compound & space group & functional & result \\
\hline
tetragonal Sr-Mg-In compound Sr2MgIn2 & #127 & r²SCAN+D3(BJ) & unit cell volume (10 atoms) 327.4 Å³ \\
rhombohedral Br2HK & #166 & DFT-HSE06 & conventional cell volume (hexagonal axes) 449.0 Å³; number of formula units Z 3 \\
hexagonal lanthanum platinum germanide (LaPtGe) & #187 & DFT-r2SCAN & volume of the conventional unit cell 69.03 Å³; number of atoms in the cell 3 \\
GaAlSe3 & Cm & DFT-PBE & cell volume 464.8 Å³; number of atoms in the cell 20; volume per atom 23.24 Å³ \\
monoclinic nickel indium telluride (NiInTe4) & #10 & r²SCAN+rVV10 & conventional cell volume (Z = 1) 155.8 Å³ \\
WC-type MoN & P-6m2 & DFT-r2SCAN & cell volume V (2 atoms) 20.14 Å³; volume per atom 10.07 Å³ \\
orthorhombic scandium zirconium nitride (Sc2ZrN3) & #71 & r²SCAN+rVV10 & volume of the conventional unit cell (12 atoms) 139.0 Å³ \\
rhombohedral P3Te2Zr4 & #160 & r²SCAN+rVV10 & volume of the conventional unit cell (hexagonal axes) 598.3 Å³; number of formula units Z 3; volume per atom 22.16 Å³ \\
LiCaSb & P63/mmc & DFT-r2SCAN & volume of the conventional unit cell 148.6 Å³; number of atoms in the cell 6 \\
orthorhombic SrWO4 (strontium tungstate) & #36 & PET-MAD-S 1.6 (machine-learned potential) & volume of the unit cell (24 atoms) 322.1 Å³ \\
trigonal Al2AsBi & #156 & DFT-PBEsol & unit cell volume 108.6 Å³; number of atoms in the cell 4 \\
HfZrS4 & C2/m & PBE+D3(BJ) & conventional cell volume 519.8 Å³; number of formula units Z 4 \\